DFT results

## HgZnTe2 (space group P3m1, #156)
DFT-PBEsol results
volume of the conventional unit cell: 125.1 Å³
number of formula units Z: 1

## La2BiO5 (space group P21/c, #14)
DFT-r2SCAN results
volume of the conventional unit cell: 515.2 Å³
number of formula units Z: 4